Calculated properties

When Ti<sub>4</sub>GeC<sub>2</sub>P (P-6m2) is calculated with r2SCAN, the bulk modulus K is 177 GPa.
We ran SevenNet-l3i5 (machine-learned potential) on Ir3Ag2Cu2 (I4mm) and found that its bulk modulus K is 176 GPa.
We ran r2SCAN on Ir4Si (Cmmm) and found that its bulk modulus K is 301 GPa.
When SbPO<sub>5</sub> (P4/nmm) is calculated with PBEsol, the bulk modulus K is 168 GPa.
When the scandium zirconium titanium nitride Sc<sub>2</sub>ZrTi<sub>2</sub>N<sub>5</sub> (R-3m) is calculated with r2SCAN, the bulk modulus K is 252 GPa.
We ran r2SCAN on BaNi3Zn2 (P6/mmm) and found that its bulk modulus K is 95 GPa.
When Ti<sub>3</sub>C<sub>2</sub>As (R-3m) is calculated with r2SCAN, the bulk modulus K is 203 GPa.
We ran r2SCAN on the titanium platinum antimonide Ti<sub>5</sub>PtSb<sub>2</sub> (I4/mcm) and found that its bulk modulus K is 134 GPa.
We ran r2SCAN+rVV10 on the calcium sulfide Ca<sub>4</sub>S<sub>3</sub> (R-3m) and found that its bulk modulus K is 48 GPa.
We ran r2SCAN+rVV10 on La12PtBi6Se5 (C2/m) and found that its bulk modulus K is 60 GPa.
We ran r2SCAN on CsTa8B2Te8 (P4/m) and found that its bulk modulus K is 29 GPa.
When the hafnium tantalum niobium carbide Hf<sub>2</sub>TaNbC<sub>4</sub> (R-3m) is calculated with PBEsol, the bulk modulus K is 291 GPa.
We ran r2SCAN on the calcium iridium phosphide Ca<sub>2</sub>Ir<sub>2</sub>P (C2/c) and found that its bulk modulus K is 101 GPa.
We ran r2SCAN on AlAgSeS (I2<sub>1</sub>2<sub>1</sub>2<sub>1</sub>) and found that its bulk modulus K is 63 GPa.
We ran r2SCAN on the lithium germanide LiGe (I4<sub>1</sub>/a) and found that its bulk modulus K is 45 GPa.
We ran r2SCAN on the zirconium iron antimonide ZrFeSb (P6<sub>3</sub>mc) and found that its bulk modulus K is 109 GPa.
We ran r2SCAN on Cr4Al13Si4 (F-43m) and found that its bulk modulus K is 121 GPa.
We ran r2SCAN+rVV10 on the barium cadmium phosphide Ba<sub>3</sub>Cd<sub>2</sub>P<sub>4</sub> (C2/m) and found that its bulk modulus K is 51 GPa.